Cu2Si0.5Ge0.5Se3 (space group Cc), random alloy | HSE06 | theoretical bandgap bowing coefficient b: 0.45 eV